Computed values

1. Nb2TaHfN4 (P2/m): SCAN volume of the unit cell 86.60 Å³, number of formula units Z 1, volume per atom 10.82 Å³
2. CsRbF4 (C2/m): PET-MAD-S 1.6 (machine-learned potential) unit cell volume 246.3 Å³, number of formula units Z 2, volume per atom 20.53 Å³
3. PtW3 (P2/m): MACE-MPA-0 (machine-learned potential) cell volume V (4 atoms) 63.59 Å³, volume per atom 15.90 Å³
4. enargite-type copper thiophosphate: PBE unit cell volume (16 atoms) 282.1 Å³